First-principles data

CuMgLaP2 in P3m1 by HSE06 + SOC -> undoped Seebeck coefficient at 600 K 49 uV/K, undoped Seebeck coefficient at 900 K 27 uV/K
Sr7Hf(BO3)6 in R-3, N on O's site, site 18f at 0.04 0.16 0.38, in the growth that favours it most by r2SCAN with HSE06 band edges -> defect formation energy ΔH_D,q (q = +1, E_F = E_V) 1.78 eV, defect formation energy ΔH_D,q (q = 0, E_F = E_V) 2.48 eV, defect formation energy ΔH_D,q (q = -1, E_F = E_V) 4.82 eV
AlInRh2(001) surface in P4/mmm by r2SCAN+rVV10 -> surface formation energy 1.90 J/m²
Sn2LiNa3O6 in C2/m by r2SCAN -> Sn 5s electron count per atom (filled states) 0.7, mean energy of the filled tin 5s states measured from the valence band edge -5.39 eV, Sn 5p electron count per atom (filled states) 0.9, mean energy of the filled tin 5p states measured from the valence band edge -2.93 eV, O 2p electron count per atom (filled states) 5.1, mean energy of the filled oxygen 2p states measured from the valence band edge -1.34 eV